- tetragonal Sr$_{2}$PtH$_{4}$ [I4/mmm, #139]: DFT (PBEsol) conventional cell volume (14 atoms) 217.4 Å³, volume per atom 15.53 Å³
- B2 ScPt: DFT (PBEsol) conventional cell volume (2 atoms) 34.64 Å³
- Y4CS3 [R-3m]: r²SCAN+rVV10 conventional cell volume (hexagonal axes, Z = 3) 477.1 Å³
- orthorhombic AcSCl [Pnma, #62]: DFT (r2SCAN) unit cell volume 329.3 Å³, number of atoms in the cell 12
- triclinic Bi$_{3}$SbAsO$_{4}$Cl [P1, #1]: MACE-MPA-0 (machine-learned potential) volume of the conventional unit cell (Z = 1) 195.8 Å³, volume per atom 19.58 Å³
- orthorhombic HfTe$_{5}$ [Cmcm, #63]: r²SCAN+rVV10 volume of the conventional unit cell 807.6 Å³, number of formula units Z 4
- trigonal Ga$_{3}$In$_{3}$As$_{4}$Sb$_{2}$ [P3m1, #156]: DFT (r2SCAN) volume of the unit cell (12 atoms) 333.3 Å³, volume per atom 27.78 Å³
- cubic Ta$_{6}$WSi [Pm$\bar{3}$, #200]: hybrid DFT (HSE06) unit-cell volume 137.8 Å³, number of atoms in the cell 8
- LaYAl2O6 [Pmn21]: DFT (r2SCAN) unit-cell volume (Z = 2) 211.6 Å³
- orthorhombic IrPdB [Fdd2, #43]: DFT (PBE) unit cell volume (Z = 16) 604.3 Å³
- monoclinic BiCdO$_{2}$Cl [P2$_{1}$/m, #11]: BLYP (remark: it relaxed far from the starting structure) volume of the unit cell (10 atoms) 228.0 Å³
- trigonal Zn$_{35}$MoO$_{36}$ [P3m1, #156]: DFT (r2SCAN) unit-cell volume (72 atoms) 861.8 Å³
- rhombohedral CdBeSeTe [R3m, #160]: DFT (r2SCAN) conventional cell volume (hexagonal axes) 308.8 Å³, number of formula units Z 3
- MnNi3 [R-3m]: SOGGA11 cell volume V (hexagonal axes, 12 atoms) 147.1 Å³, volume per atom 12.26 Å³
- tetragonal Zr$_{2}$Fe$_{2}$In [P4/mbm, #127]: MACE-MPA-0 (machine-learned potential) cell volume V (10 atoms) 174.2 Å³
- BaNi(SO4)2 [C2/m]: r²SCAN+U cell volume V 328.3 Å³, number of formula units Z 2
- In2GaAs3 [I-4m2]: PET-MAD-S 1.6 (machine-learned potential) unit-cell volume (Z = 2) 318.0 Å³, volume per atom 26.50 Å³
- BaSrPb2O6 [Imm2]: DFT-LDA conventional cell volume (20 atoms) 303.5 Å³
- orthorhombic NiCuAuZn [Pmmm, #47]: DFT (r2SCAN) cell volume 52.40 Å³, number of formula units Z 1
- tetragonal Th$_{2}$SnGeTe$_{2}$ [P4/nmm, #129]: DFT (r2SCAN) unit cell volume 345.4 Å³, number of formula units Z 2
- orthorhombic SnSiO$_{4}$ [F222, #22]: SevenNet-l3i5+D3(BJ) (machine-learned potential) volume of the conventional unit cell 832.1 Å³, number of formula units Z 8
- hexagonal ThCl$_{2}$ [P6$_{3}$/mmc, #194]: optB86b-vdW unit cell volume 161.5 Å³, number of atoms in the cell 6, volume per atom 26.92 Å³
- orthorhombic La$_{2}$ZnIn [Pmm2, #25]: r²SCAN+rVV10 cell volume V 109.7 Å³, number of atoms in the cell 4
- hexagonal Ta$_{2}$CN [P$\bar{6}$m2, #187]: DFT (r2SCAN) unit-cell volume 44.39 Å³, number of atoms in the cell 4
- CrB-type HfPt: r²SCAN+rVV10 unit cell volume 147.6 Å³, number of atoms in the cell 8
- triclinic Ni$_{9}$O$_{10}$ [P$\bar{1}$, #2]: DFT (r2SCAN) cell volume (Z = 1) 175.9 Å³
- LiTaSe2 [P-6m2]: DFT (r2SCAN) unit cell volume (Z = 1) 74.49 Å³, volume per atom 18.62 Å³
- tetragonal K$_{2}$CdSiTe$_{4}$ [I$\bar{4}$2m, #121]: DFT (r2SCAN) unit cell volume (16 atoms) 539.2 Å³
- tetragonal Na$_{2}$PdP$_{2}$ [P4/mbm, #127]: r²SCAN+rVV10 volume of the conventional unit cell 175.0 Å³, number of atoms in the cell 10, volume per atom 17.50 Å³
- orthorhombic CaEuFe$_{4}$Si$_{4}$ [Cmmm, #65]: hybrid DFT (HSE06) (remark: doubtful) unit cell volume 343.4 Å³, number of formula units Z 2
- normal spinel MgAl$_{2}$O$_{4}$: hybrid DFT (HSE06) unit cell volume (56 atoms) 527.0 Å³, volume per atom 9.410 Å³
- KAu3GeS4 [P212121]: DFT (r2SCAN) unit cell volume 933.5 Å³, number of formula units Z 4